DFT results

ThNBr (thorium nitride bromide) [P4/nmm]
functional: r2SCAN+rVV10
energy separation to the next band at the valence band maximum: 1.11 eV
minimum CB to CB+1 separation ΔE_min around the CBM: 0.89 eV
smallest energy separation to the next band among states near the valence band maximum: 0.51 eV
energy separation between the CBM and the opposite-spin conduction band edge: 0.00 eV
abs(Ev↑ − Ev↓): 0.00 eV

La2ZnO4 [I4/mmm]
functional: r²SCAN
energy separation to the next band at the valence band maximum: 1.29 eV
minimum CB to CB+1 separation ΔE_min around the CBM: 2.88 eV
smallest energy separation to the next band among states near the valence band maximum: 1.20 eV

AlGe2HTe [P3m1]
functional: r2SCAN+rVV10
energy separation to the next band at the valence band maximum: 0.00 eV
minimum CB to CB+1 separation ΔE_min around the CBM: 1.33 eV
smallest energy separation to the next band among states near the valence band maximum: 0.00 eV
avg. intralayer hole eff. mass: 0.31 m_e